DFT results

According to r²SCAN, Bi4FeS7 (C2/m) has a distance to the next valence band of its spin of 0.62 eV.

At the SG4 level, the (110) surface of Au5Ag2 (C2/c) (9.3 Å film) shows a work function of 4.90 eV.

According to r²SCAN, orthorhombic BaPdGe2 (Pmmn, no. 59) has an elastic constant (C11) of 112 GPa, an elastic constant (C12) of 67.1 GPa, an elastic constant (C13) of 18.2 GPa, an elastic constant (C22) of 97.0 GPa, an elastic constant (C23) of 35.5 GPa and an elastic constant (C33) of 89.8 GPa.

At the r²SCAN level, monoclinic YAu2O4 (C2/c, no. 15) shows a distance to the next valence band of its spin of 0.00 eV.